DFT results

wurtzite zinc telluride was studied in vdW-DF3-opt1, where its cell volume (4 atoms) equals 112.7 Å³ and its volume per atom equals 28.18 Å³. Within optB86b-vdW, Zn2Sc (P-3m1, No. 164) is found to have a unit cell volume of 100.7 Å³ and a number of atoms in the cell of 6. Within HSE06, CuBSSe (Cc) is found to have a volume of the conventional unit cell of 247.8 Å³ and a number of atoms in the cell of 16. WCu3AsSe3 (Pma2, No. 28) was studied in r²SCAN, where its volume of the unit cell equals 350.9 Å³, its number of formula units Z equals 2 and its volume per atom equals 21.93 Å³. PtGeAs (P213, No. 198) was studied in r²SCAN, where its conventional cell volume (Z = 4) equals 220.4 Å³ and its volume per atom equals 18.37 Å³. GaZnY (P63mc, No. 186) was studied in GGA-PBEsol, where its cell volume equals 116.2 Å³ and its number of formula units Z equals 2. Within GGA-PBEsol, Al3AuCa3Si2 (P-62m, No. 189) is found to have a unit-cell volume of 178.4 Å³ and a number of formula units Z of 1. Li3H3I2ClBr3 (Cm) was studied in LDA, where its unit-cell volume equals 517.4 Å³ and its number of atoms in the cell equals 24.